{"formula": "Ba2Zn(PO4)2", "sg": "C2/m", "xc": "r²SCAN", "unit-cell volume (Z = 2) [Å³]": 420.7, "volume per atom [Å³]": 16.18}
{"formula": "Cl2CsI", "sg": "R-3m, No. 166", "xc": "MACE-MPA-0 (machine-learned potential)", "unit-cell volume (hexagonal axes, Z = 3) [Å³]": 469.0}
{"formula": "Pb3Se2SnTe2", "sg": "Pm, No. 6", "xc": "rev-vdW-DF2", "unit-cell volume [Å³]": 255.5, "number of formula units Z": 1}
{"formula": "Co6NiRh", "sg": "P4/mmm, No. 123", "xc": "PET-OMat-S (machine-learned potential)", "unit-cell volume (Z = 1) [Å³]": 90.89}